DFT results

revPBE predicts that sphalerite zinc telluride has a unit cell volume of 243.2 Å³ and a number of formula units Z of 4.

HSE06+D3 predicts that Y2BiO4Cl (space group No. 123) has a unit cell volume (Z = 1) of 135.8 Å³.

r2SCAN+U+rVV10 predicts that K4VBr6 (space group R-3c) has a unit cell volume (hexagonal axes, Z = 6) of 2070 Å³.

optB88-vdW predicts that WCu4 (space group C2/m) has a unit cell volume (Z = 2) of 130.7 Å³.

DFT (r2SCAN) predicts that Ni45Ag14Ge16 (space group No. 147) has a unit cell volume of 926.2 Å³ and a number of formula units Z of 1.

DFT (PBEsol) predicts that NbRuPtCu (space group No. 47) has a unit cell volume of 56.61 Å³ and a number of formula units Z of 1.

SevenNet-l3i5+D3(BJ) (machine-learned potential) predicts that TaNbP2O10 (space group P4mm) has a unit cell volume of 170.9 Å³, a number of atoms in the cell of 14 and a volume per atom of 12.21 Å³.

hybrid DFT (HSE06) gives CsCuZnSe2 (space group No. 119) a unit cell volume (10 atoms) of 255.6 Å³ and a volume per atom of 25.56 Å³.

DFT (r2SCAN) gives boron oxide-I a unit cell volume (15 atoms) of 137.1 Å³.

optPBE-vdW predicts that Ag4CdHgSn2S4Se4 (space group No. 1) has a unit cell volume of 438.6 Å³ and a number of formula units Z of 1.

HSE06+D3 predicts that LiTiO(AsO4) (space group Cmme) has a unit cell volume (32 atoms) of 363.5 Å³ and a volume per atom of 11.36 Å³.

SevenNet-l3i5 (machine-learned potential) gives MnCoCuAl (space group P4mm) (remark: not the ground state) a unit cell volume (4 atoms) of 48.89 Å³.